Formula; Space group; Functional; Remark; Result
B₃ON₂F; P2₁/c; HSE06; -; calculated least direct gap 6.41 eV
LiLaNpO₅; C2/c; r²SCAN+U; -; "calculated least direct gap 2.51 eV; calculated band gap with spin-orbit coupling 2.12 eV"
RbTbSe₂; R-3m; revTPSS; 4f levels left out; calculated least direct gap 2.71 eV
NaTbSi₂O₆; P2₁/c; HSE06; 4f levels left out; calculated least direct gap 6.53 eV
MnMoN₂; Pbcm; GW (G₀W₀@r²SCAN); -; "calculated least direct gap 0.88 eV; calculated band gap with spin-orbit coupling 0.84 eV; quasiparticle weight at valence top 0.75; quasiparticle weight at conduction bottom 0.75"
WHBr₆; P-1; HSE06; -; calculated least direct gap 1.18 eV
MgBe3Se4; P-43m; HSE06; -; "calculated least direct gap 3.63 eV; calculated band gap with spin-orbit coupling 3.48 eV"
SrBi2W4O16; C2/c; HSE06; -; calculated least direct gap 4.43 eV